Calculated properties

Crystal, Symmetry, System, Theory, Remark, Result
WSBr4 (tungsten thiotetrabromide), P-1, at p = 2 GPa, HSE06+D3, doubtful, hole effective mass m_h* harmonically averaged over directions 1.318 m_0
Ta2AlC MAX phase, P63/mmc, -, r2SCAN meta-GGA, -, closest Ta–C contact distance 2.18 Å; closest Ta–Al contact distance 2.85 Å
Li2C6H4O8S2·2H2O, P-1, -, r2SCAN+rVV10, -, stiffness coefficient c24 6.0 GPa; stiffness coefficient c25 -3.7 GPa; stiffness coefficient c26 -4.5 GPa; stiffness coefficient c34 -0.3 GPa; stiffness coefficient c35 -20.6 GPa; stiffness coefficient c36 -4.2 GPa
UCu4Al8, I4/mmm, "neutral vacant uranium site, U-rich chemical potentials", r2SCAN meta-GGA, -, unrelaxed formation energy E_f 2.19 eV; change in total magnetic moment 3 μB
CaNiCoF6, P42nm, at 300 kelvin, r2SCAN+U, -, lattice heat conductivity 4.0 W m⁻¹ K⁻¹; phonon thermal conductivity of the isotopically pure crystal 4.1 W m⁻¹ K⁻¹; phonon thermal conductivity κ_ph in grains of size 100 nm 3.4 W m⁻¹ K⁻¹; lattice thermal diffusivity 1.4 mm²/s; C_V/V 2.79 MJ/(m³ K); anharmonic phonon linewidth as a percentage of phonon frequency (weighted by heat capacity) 3.5
Y3InTe2, Immm, -, Boltzmann equation in r2SCAN+rVV10, -, off-diagonal share of the lattice thermal conductivity at 300 K from r2SCAN Boltzmann transport 2.00 %; mean relative spectral width of the phonon modes at 300 K from Boltzmann transport theory at the r²SCAN level 0.60 %
Rb2MnHgCl6, R-3, "neutral vacant chlorine site, cell size N_atoms = 30", DFT-LDA, not the ground state, net spin magnetization integrated over the cell 14 μB; largest single-site spin moment (m_max) 4.653 μB
Hf2Zn3Al, Fmmm, -, r2SCAN meta-GGA, -, average imaginary part of the interband relative permittivity (800–2500 nm) 24
CuTiS3, Pnma, -, r2SCAN meta-GGA, -, real permittivity ε′ at 633 nm 8.8; imaginary part of the dielectric constant at a wavelength of 633 nm 8.0
C6H6NO8PrS, P-1, -, r2SCAN+rVV10, -, mean force-constant self-term for N 819 N/m; mean force-constant self-term for H 242 N/m; mean force-constant self-term for Pr 218 N/m; mean force-constant self-term for C 816 N/m; mean force-constant self-term for O 395 N/m; mean force-constant self-term for S 1228 N/m
BeInAlS4, I-4, -, r2SCAN meta-GGA, -, ΔE_f -1.07 eV atom⁻¹
Fr2LiAlAs2, Ibam, -, r2SCAN+rVV10, -, ΔE_f -0.76 eV atom⁻¹
CaNiCrO(PO4)2, Pnma, -, r2SCAN+U, -, energy above the hull (EAH) 6 meV per atom; crystal density 3.57 g/cm^3
Rb4YbI6, R-3c, -, r2SCAN+rVV10, -, number of electrons in occupied 4p states per Rb atom 6.0; occupied Rb 4p band centre relative to the VBM -13.07 eV; number of electrons in occupied 5d states per Yb atom 1.6; number of electrons in occupied 4f states per Yb atom 14; occupied Yb 4f band centre relative to the VBM -0.01 eV; number of electrons in occupied 5p states per I atom 5.6
Ni3Al4O9, C2/m, -, r2SCAN meta-GGA, -, largest atomic magnetic moment 1.57 μB; magnetic polarization J 0.00 T; energy change from FM to the most stable non-FM ordering -135 meV per magnetic atom
amorphous B52C48 at 2.981 g/cm³, -, -, r2SCAN+rVV10, a learned potential made the glass; the glass is under strong stress; this method failed its lab check; its conductivities tend to be low, κ_AF(300 K) 2.07 W m⁻¹ K⁻¹; thermal diffusivity D at T = 300 K 0.791 mm²/s